DFT results

[r2SCAN] Ca₂ZrMnO₆ (Fm3̄m), on the lattice of Sr2ZrMnO6: net magnetic moment μ = 0.3 Bohr magnetons per atom